Fe2IrGa [F-43m]; r²SCAN; net magnetic moment: 5.78 μB per formula unit